According to r2SCAN meta-GGA, tetragonal Sr₆AgAl [I4/mmm, tetragonal] has an Ag 4d electron count per atom (filled states) of 9.9, a centroid of the occupied Ag 4d PDOS (E_F = 0) of -4.59 eV, an Al 3p electron count per atom (filled states) of 3.3 and a centroid of the occupied Al 3p PDOS (E_F = 0) of -0.88 eV.
At the r2SCAN meta-GGA level, LaCuSi2 [Cmcm] shows a Si 3p electron count per atom (filled states) of 2.9 and a centroid of the occupied Si 3p PDOS (E_F = 0) of -3.62 eV.
According to r2SCAN+U, monoclinic FeAu₂InO₆ [C2/c, monoclinic] has a Fe 3d electron count per atom (filled states) of 5.6, a mean energy of the filled iron 3d states measured from the valence band edge of -6.32 eV, an Au 5d electron count per atom (filled states) of 8.8, a mean energy of the filled gold 5d states measured from the valence band edge of -4.09 eV, an In 5s electron count per atom (filled states) of 0.6 and a mean energy of the filled indium 5s states measured from the valence band edge of -5.45 eV.
At the r2SCAN meta-GGA level, NpNi [Fd-3m] shows a Np 6d electron count per atom (filled states) of 2.8, a mean energy of the filled neptunium 6d states measured from the valence band edge of -2.89 eV, a Np 5f electron count per atom (filled states) of 4.3, a mean energy of the filled neptunium 5f states measured from the valence band edge of -1.00 eV, a Ni 3d electron count per atom (filled states) of 8.7 and a mean energy of the filled nickel 3d states measured from the valence band edge of -2.24 eV.
According to r2SCAN+U, monoclinic Na₃Co₅O₁₀ [Cm, monoclinic] has a Co 3d electron count per atom (filled states) of 7.1, a mean energy of the filled cobalt 3d states measured from the valence band edge of -2.50 eV, an O 2p electron count per atom (filled states) of 5.0 and a mean energy of the filled oxygen 2p states measured from the valence band edge of -3.07 eV.
According to r2SCAN meta-GGA, triclinic SrAl₂(P₂O₇)₂ [P-1, triclinic] has an Al 3p electron count per atom (filled states) of 0.8, a mean energy of the filled aluminum 3p states measured from the valence band edge of -5.46 eV, a P 3p electron count per atom (filled states) of 1.1, a mean energy of the filled phosphorus 3p states measured from the valence band edge of -5.46 eV, an O 2p electron count per atom (filled states) of 5.1 and a mean energy of the filled oxygen 2p states measured from the valence band edge of -2.97 eV.
According to r2SCAN+U+rVV10, rhombohedral Fr₃VBr₆ [R-3c, rhombohedral] has a V 3d electron count per atom (filled states) of 3.4, a mean energy of the filled vanadium 3d states measured from the valence band edge of -1.51 eV, a Br 4p electron count per atom (filled states) of 5.6 and a mean energy of the filled bromine 4p states measured from the valence band edge of -1.42 eV.
According to r2SCAN meta-GGA, tetragonal Ca₂Pt₄ZnGe₃ [P-4m2, tetragonal] has a Pt 5d electron count per atom (filled states) of 9.1, a centroid of the occupied Pt 5d PDOS (E_F = 0) of -3.82 eV, a Zn 3d electron count per atom (filled states) of 10, a centroid of the occupied Zn 3d PDOS (E_F = 0) of -7.53 eV, a Ge 4s electron count per atom (filled states) of 1.6 and a centroid of the occupied Ge 4s PDOS (E_F = 0) of -9.30 eV.
According to r2SCAN meta-GGA, rhombohedral SrAg₂Zn₉ [R-3m, rhombohedral] has an Ag 4d electron count per atom (filled states) of 9.9, a centroid of the occupied Ag 4d PDOS (E_F = 0) of -4.89 eV, a Zn 3d electron count per atom (filled states) of 10 and a centroid of the occupied Zn 3d PDOS (E_F = 0) of -7.84 eV.
At the r2SCAN+rVV10 level, orthorhombic K₂ReOCl₅ [Pnma, orthorhombic] shows a Cl 3p electron count per atom (filled states) of 5.5 and a mean energy of the filled chlorine 3p states measured from the valence band edge of -3.38 eV.
At the r2SCAN meta-GGA level, monoclinic AuSbO₄ [Cc, monoclinic] shows an Au 5d electron count per atom (filled states) of 8.8, a mean energy of the filled gold 5d states measured from the valence band edge of -3.79 eV, a Sb 5s electron count per atom (filled states) of 0.7, a mean energy of the filled antimony 5s states measured from the valence band edge of -9.08 eV, a Sb 5p electron count per atom (filled states) of 1.1 and a mean energy of the filled antimony 5p states measured from the valence band edge of -5.69 eV.
At the r2SCAN+rVV10 level, NaPbYBr6 [P-31c] shows a Pb 6s electron count per atom (filled states) of 2.0, a mean energy of the filled lead 6s states measured from the valence band edge of -6.42 eV, a Pb 6p electron count per atom (filled states) of 1.3, an Y 4d electron count per atom (filled states) of 1.7, a Br 4p electron count per atom (filled states) of 5.5 and a mean energy of the filled bromine 4p states measured from the valence band edge of -1.54 eV.
At the r2SCAN meta-GGA level, Sr2ZnGe2Si [P63/mmc] shows a Zn 3d electron count per atom (filled states) of 10, a centroid of the occupied Zn 3d PDOS (E_F = 0) of -7.70 eV, a Ge 4s electron count per atom (filled states) of 1.5, a centroid of the occupied Ge 4s PDOS (E_F = 0) of -8.96 eV, a Ge 4p electron count per atom (filled states) of 3.1 and a centroid of the occupied Ge 4p PDOS (E_F = 0) of -3.27 eV.
According to r2SCAN+rVV10, orthorhombic LiCuPaTe₃ [Cmcm, orthorhombic] has a Cu 3d electron count per atom (filled states) of 9.8, a mean energy of the filled copper 3d states measured from the valence band edge of -3.27 eV, a Pa 6d electron count per atom (filled states) of 2.9, a Pa 5f electron count per atom (filled states) of 1.8, a mean energy of the filled protactinium 5f states measured from the valence band edge of -1.37 eV and a Te 5s electron count per atom (filled states) of 1.7.
At the r2SCAN+rVV10 level, orthorhombic ordered KNa₀.₅Li₀.₅Te [Ibam, orthorhombic] shows a K 3p electron count per atom (filled states) of 6.0, a mean energy of the filled potassium 3p states measured from the valence band edge of -13.69 eV, a Te 5s electron count per atom (filled states) of 1.8, a mean energy of the filled tellurium 5s states measured from the valence band edge of -9.30 eV, a Te 5p electron count per atom (filled states) of 5.3 and a mean energy of the filled tellurium 5p states measured from the valence band edge of -0.86 eV.
According to r2SCAN+rVV10, monoclinic C₅H₈N₄O₄ [Cc, monoclinic] has a C 2p electron count per atom (filled states) of 2.1, a mean energy of the filled carbon 2p states measured from the valence band edge of -6.07 eV, a H 1s electron count per atom (filled states) of 0.5, a mean energy of the filled hydrogen 1s states measured from the valence band edge of -6.88 eV, an O 2p electron count per atom (filled states) of 4.7 and a mean energy of the filled oxygen 2p states measured from the valence band edge of -3.06 eV.
According to r2SCAN meta-GGA, Ni8B2As [C2/m] has an As 4p electron count per atom (filled states) of 3.8 and a centroid of the occupied As 4p PDOS (E_F = 0) of -5.41 eV.
According to r2SCAN meta-GGA, rhombohedral Ac₂TiP₂N₆ [R-3m, rhombohedral] has an Ac 6d electron count per atom (filled states) of 1.2, a mean energy of the filled actinium 6d states measured from the valence band edge of -3.36 eV, an Ac 5f electron count per atom (filled states) of 0.4, a mean energy of the filled actinium 5f states measured from the valence band edge of -2.99 eV, a Ti 3d electron count per atom (filled states) of 2.1 and a mean energy of the filled titanium 3d states measured from the valence band edge of -4.15 eV.
According to r2SCAN+rVV10, hexagonal AlSe [P6₃/mmc, hexagonal] has an Al 3p electron count per atom (filled states) of 1.8, a Se 4p electron count per atom (filled states) of 4.5 and a mean energy of the filled selenium 4p states measured from the valence band edge of -3.27 eV.
At the r2SCAN meta-GGA level, rhombohedral PuWN₃ [R3c, rhombohedral] shows a Pu 6d electron count per atom (filled states) of 1.3, a centroid of the occupied Pu 6d PDOS (E_F = 0) of -4.55 eV, a Pu 5f electron count per atom (filled states) of 5.2, a centroid of the occupied Pu 5f PDOS (E_F = 0) of -0.93 eV, a W 5d electron count per atom (filled states) of 3.4 and a centroid of the occupied W 5d PDOS (E_F = 0) of -5.40 eV.
According to r2SCAN meta-GGA, orthorhombic Ba₅LaIn₆ [Immm, orthorhombic] has a Ba 5p electron count per atom (filled states) of 6.0, a centroid of the occupied Ba 5p PDOS (E_F = 0) of -14.12 eV, a La 5d electron count per atom (filled states) of 2.2, a centroid of the occupied La 5d PDOS (E_F = 0) of -1.85 eV, a La 4f electron count per atom (filled states) of 0.1 and a centroid of the occupied La 4f PDOS (E_F = 0) of -0.89 eV.
According to r2SCAN meta-GGA, Ti2Te2S [P21/m] has a S 3p electron count per atom (filled states) of 4.6 and a centroid of the occupied S 3p PDOS (E_F = 0) of -4.49 eV.
At the r2SCAN+rVV10 level, triclinic C₇H₇ClO₄ [P-1, triclinic] shows a C 2p electron count per atom (filled states) of 2.5, a mean energy of the filled carbon 2p states measured from the valence band edge of -5.23 eV, a H 1s electron count per atom (filled states) of 0.5, a mean energy of the filled hydrogen 1s states measured from the valence band edge of -6.91 eV, an O 2p electron count per atom (filled states) of 4.7 and a mean energy of the filled oxygen 2p states measured from the valence band edge of -4.81 eV.
According to r2SCAN meta-GGA, Mn2Co2GaGe [Pmc21] has a Mn 3d electron count per atom (filled states) of 5.7, a centroid of the occupied Mn 3d PDOS (E_F = 0) of -2.73 eV, a Co 3d electron count per atom (filled states) of 8.0, a centroid of the occupied Co 3d PDOS (E_F = 0) of -2.01 eV, a Ga 4s electron count per atom (filled states) of 1.3 and a centroid of the occupied Ga 4s PDOS (E_F = 0) of -7.52 eV.